{"compound": "TiAsS4", "space_group": "P2/m", "method": "PBEsol+DMFT", "electronic heat capacity coefficient γ [mJ/(mol K²)]": 5.328}
{"compound": "InNiAu2", "space_group": "#139", "system": "fixed Au2AgIn cell", "method": "PBEsol+DMFT", "electronic heat capacity coefficient γ [mJ/(mol K²)]": 9.312}
{"compound": "IrCo4Ag3", "space_group": "P3m1", "method": "PBEsol+DMFT", "electronic heat capacity coefficient γ [mJ/(mol K²)]": 87.52}
{"compound": "Ga2NiSc(001) surface", "space_group": "#63", "system": "film 9.6 angstroms in thickness", "method": "PBEsol+DMFT", "electronic heat capacity coefficient γ [mJ/(mol K²)]": 6.860}